r2SCAN on a learned potential's paths gives oxygen diffusion via vacancies in orthorhombic calcium zirconate (ion charge: -2, path: the easiest that leads in all three directions) a migration barrier in all three directions of 0.63 eV. r2SCAN on a learned potential's paths gives magnesium diffusion via vacancies in LaMg₉Rh₃ [C2/m] (path: the easiest that leads in all three directions) a migration barrier in all three directions of 0.61 eV.